1. Y3AgAu2 (P4/mmm): r2SCAN meta-GGA states at the Fermi level 0.53 per eV per atom
2. Nb$_2$V$_4$Ge$_3$C$_3$ (C2/c, No. 15): r2SCAN meta-GGA states at the Fermi level 0.51 per eV per atom
3. Y3ZrSb4 (P2/c): r²SCAN+rVV10 states at the Fermi level 0.30 per eV per atom
4. Ag$_2$Zn$_4$Al (R$\bar{3}$m, No. 166): r2SCAN meta-GGA states at the Fermi level 0.32 per eV per atom
5. CaCu2In5 (Immm): r2SCAN meta-GGA states at the Fermi level 0.26 per eV per atom
6. PtCu$_2$Zn (Pmmn, No. 59): r2SCAN meta-GGA states at the Fermi level 0.30 per eV per atom
7. Li$_3$Pa$_3$VSe$_8$ (R$\bar{3}$m, No. 166): r2SCAN meta-GGA states at the Fermi level 0.49 per eV per atom
8. Zr$_6$RhGa$_2$ (P$\bar{6}$2m, No. 189): r2SCAN meta-GGA states at the Fermi level 1.12 per eV per atom
9. Hf$_3$PtN (Cmcm, No. 63): r2SCAN meta-GGA states at the Fermi level 0.43 per eV per atom
10. La$_3$RuGa$_3$Ge$_2$ (P$\bar{6}$2m, No. 189): r2SCAN meta-GGA states at the Fermi level 0.43 per eV per atom
11. YZrRh (P$\bar{6}$2m, No. 189): r2SCAN meta-GGA states at the Fermi level 1.02 per eV per atom
12. Y$_3$PdPt (P$\bar{1}$, No. 2): r2SCAN meta-GGA states at the Fermi level 0.85 per eV per atom
13. Ta$_3$W$_2$Ru (P4/mmm, No. 123): r2SCAN meta-GGA states at the Fermi level 0.46 per eV per atom
14. Sc$_3$IrGa$_5$ (Amm2, No. 38): r2SCAN meta-GGA states at the Fermi level 0.33 per eV per atom
15. Nb6WGa (Pm-3): r2SCAN meta-GGA states at the Fermi level 0.66 per eV per atom
16. Sc$_4$BiS$_2$ (Cmcm, No. 63): r2SCAN meta-GGA states at the Fermi level 0.38 per eV per atom
17. Au$_5$Sn$_4$Sb (R$\bar{3}$m, No. 166): r2SCAN meta-GGA states at the Fermi level 0.45 per eV per atom
18. MnNi$_{14}$Cu (P4/mmm, No. 123): r2SCAN meta-GGA states at the Fermi level 1.00 per eV per atom
19. Cd$_2$PbAs$_2$ (P$\bar{3}$m1, No. 164): r²SCAN+rVV10 states at the Fermi level 0.009 per eV per atom
20. CoRh$_3$As$_4$ (Pm, No. 6): r2SCAN meta-GGA states at the Fermi level 0.29 per eV per atom
21. CaCu$_2$Ge$_2$ (I4/mmm, No. 139): r2SCAN meta-GGA states at the Fermi level 0.30 per eV per atom
22. Zr$_3$Ta$_3$N (Fd$\bar{3}$m, No. 227): r2SCAN meta-GGA states at the Fermi level 0.96 per eV per atom
23. AcTl$_3$ (Pm$\bar{3}$m, No. 221): r2SCAN meta-GGA states at the Fermi level 0.58 per eV per atom
24. V$_3$CrIr$_6$ (P2$_1$/m, No. 11): r2SCAN meta-GGA states at the Fermi level 0.65 per eV per atom
25. NaMgZnF$_6$ (P4$_2$nm, No. 102): r2SCAN meta-GGA states at the Fermi level 0.77 per eV per atom
26. ScPt$_6$Ga (P4/mmm, No. 123): r2SCAN meta-GGA states at the Fermi level 0.66 per eV per atom
27. CrMnFe (P-3m1): r2SCAN meta-GGA states at the Fermi level 0.97 per eV per atom
28. MnRh$_2$Zn (P4/mmm, No. 123): r2SCAN meta-GGA states at the Fermi level 0.57 per eV per atom
29. Y$_4$S$_3$ (C2/m, No. 12): r2SCAN meta-GGA states at the Fermi level 0.45 per eV per atom
30. Sc$_8$HfZr$_2$ (C2/m, No. 12): r2SCAN meta-GGA states at the Fermi level 1.32 per eV per atom
31. β-MgAgSb (P4/nmm): r2SCAN meta-GGA states at the Fermi level 0.098 per eV per atom
32. NaAuSnTe$_2$ (P2/c, No. 13): r²SCAN+rVV10 states at the Fermi level 0.088 per eV per atom